Calculated properties

We ran r2SCAN on Co2LaZr2 [No. 139] and found that its mean atomic volume is 20.4 Å³ per atom.

We ran r²SCAN+rVV10 on a ThSe2(101) (Pnma)/CaH2(001) (Pnma) junction and found that its work of separation W_sep is 0.55 J m-2, its minimum interfacial distance is 2.16 Å and its interface dipole potential is 0.85 eV.

We ran r2SCAN on Ga2SeY2 [No. 166] (+3% biaxial strain in (0001), no Poisson relaxation) and found that its average distance from each atom to its closest neighbor is 2.811 Å, its shortest Ga nearest-neighbour distance is 2.526 Å and its longest Ga bond length in the first coordination shell is 2.526 Å.

We ran r²SCAN with HSE06 band edges on Ga on Ti's site in TiO2(B) [C2/m] (site 4i at 0.19 0 0.78) (remark: further charges may be stable) and found that its photoluminescence linewidth at 300 K for recombination of a conduction-band electron with the defect in charge state 0 is 0.73 eV.

When C18H24N6O6S2 [P-1] is calculated with r²SCAN+rVV10, the hole effective mass mh* at 2° to the [110] axis is 2.1 m_0 and the hole effective mass mh* at 7° to the [1−10] axis is 3.1 m_0.

We ran LDA on Se5Sn3Te [No. 146] ((0001)-plane biaxial strain: -1.5%) and found that its mean atomic volume is 25.3 Å³ per atom.

We ran HSE06+D3 on C7H9NO2S [No. 1] (remark: doubtful) and found that its directional harmonic mean hole mass ⟨1/mh*⟩⁻¹ is 4.248 m_0.

When CaHfSe3 [No. 2] is calculated with HSE06, the frequency of the lowest Γ-point optical mode (negative values denote imaginary frequencies) is 20.97 1/cm.

When Co2PdSc4Zn [No. 166] is calculated with r2SCAN, the incompressibility is 98 GPa.

When C13H7ClN2O2 [No. 2] is calculated with r²SCAN+rVV10, the hole effective mass along a is 1.8 m_0 and the hole effective mass at 18 degrees from the crystallographic c direction is 15 m_0.

When Ba2P4Rb4Sn [No. 9] is calculated with r²SCAN+rVV10, the energy above the hull (EAH) is 0.0 meV/atom, the cohesive energy Ec is 3.08 eV atom⁻¹, the mass per unit volume is 3.78 g/cc and the energy of formation including the spin-orbit interaction is -0.765 eV atom⁻¹.

When SZr2 [No. 58] is calculated with r2SCAN, the Zr phonon band center is 167 1/cm and the S phonon band center is 273 1/cm.

When electron carriers in ErRbS2 [No. 166] is calculated with r²SCAN + SOC, the Seebeck coefficient at 600 K and a carrier concentration of 1e+18 cm⁻³ is -620 uV/K, the Seebeck coefficient at 600 K and a carrier concentration of 1e+19 cm⁻³ is -422 uV/K, the Seebeck coefficient at 600 K and a carrier concentration of 1e+20 cm⁻³ is -230 uV/K and the Seebeck coefficient at 600 K and a carrier concentration of 1e+21 cm⁻³ is -80 uV/K.

We ran r²SCAN+rVV10 on a bilayer with BiOI on top of WSi2N4 and found that its E_bind is 15.59 meV Å⁻², its interface spacing is 3.521 Å and its interface dipole energy is 0.054 eV.

When molybdenum at the tungsten position (Mo_W) in tungstic oxide [No. 14] is calculated with HSE06 (remark: further charges may be stable), the (0/-2) defect level above the top of the valence band is 2.53 eV and the (0/-2) defect level below the bottom of the conduction band is 0.55 eV.

We ran r²SCAN+rVV10 on BaSc2Te4 [No. 62] and found that its energy above the hull (EAH) is 0.0 meV/atom, its cohesive energy Ec is 4.62 eV atom⁻¹, its mass per unit volume is 5.49 g/cc and its energy of formation including the spin-orbit interaction is -1.657 eV atom⁻¹.

We ran r²SCAN + SOC on Co5Ni2Pt [No. 59] and found that its spin magnetization is 1.43 T.

When Au7BaCu5 [No. 44] is calculated with r2SCAN, the first-neighbor distance r(Cu–Cu) is 2.60 Å, the nearest-neighbour bond length d(Cu–Au) is 2.62 Å and the nearest-neighbour bond length d(Ba–Au) is 3.11 Å.

We ran r2SCAN on ZnNpF6·3H2O [C2/c] and found that its absolute value of the spin moment μS at the Np site (SOC included) is 2.49 μB.

When In3LaPd4 [No. 166] is calculated with r2SCAN, the indium 5s occupation number per atom is 1.1, the EF-referenced center of mass of the occupied In 5s partial DOS is -6.10 eV, the indium 5p occupation number per atom is 2.0 and the EF-referenced center of mass of the occupied In 5p partial DOS is -3.26 eV.

When O4PtSn [No. 109] (for T = 600 K) is calculated with r2SCAN, the upper cut-off frequency enclosing 50% of the integrated spectral thermal conductivity κ(ω) is 84 1/cm and the upper cut-off frequency enclosing 90% of the integrated spectral thermal conductivity κ(ω) is 186 1/cm.

When HfZrTa2NbC5 [Imm2] (+3% biaxial strain in the (001) plane, other dimensions held) is calculated with PBEsol, the density of states N(E) averaged over approximately EF ± 0.2 eV is 0.325 states/eV per atom, the strain energy is 43.64 meV/atom and the avg. in-plane stress (+ = tension) is 18.96 GPa.

When N8NpSr3Th3 [No. 166] is calculated with r2SCAN, the electron effective mass is 1.20 m_0.

We ran r²SCAN with HSE06 band edges on an antimony vacancy (V_Sb) in tetragonal double perovskite GaO6SbSr2 and found that its (-4/-5) defect level above the top of the valence band is 2.35 eV and its (-4/-5) defect level below the bottom of the conduction band is 0.89 eV.